First-principles data

We ran r2SCAN on Ga1 Pt1 Zr1 (P-62c) and found that its total magnetic moment per atom is 0.00 Bohr magnetons per atom.
When As6 Ba3 Ge4 (C2/m) is calculated with r2SCANh, the total magnetic moment per atom is 0.00 Bohr magnetons per atom.
We ran r2SCAN+rVV10 on NiH<sub>3</sub>IO<sub>6</sub>·6H<sub>2</sub>O (Pc) and found that its total magnetic moment per atom is 0.07 Bohr magnetons per atom.
We ran r2SCAN on Cu2 Mn1 Ni1 (P4/mmm) and found that its total magnetic moment per atom is 1.19 Bohr magnetons per atom.
When At1 Fe1 Na2 O6 (P2<sub>1</sub>/c) is calculated with r2SCAN+U, the total magnetic moment per atom is 0.00 Bohr magnetons per atom.
We ran r2SCAN+rVV10 on CaAu6Bi2 (P3m1) and found that its total magnetic moment per atom is 0.00 Bohr magnetons per atom.
When Li1 Mo2 Na3 Se8 W4 (P-1) is calculated with r2SCANh, the total magnetic moment per atom is 0.00 Bohr magnetons per atom.
When Ca2 Mn1 O6 Ti1 (P2<sub>1</sub>/c) is calculated with r2SCAN+U, the total magnetic moment per atom is 0.00 Bohr magnetons per atom.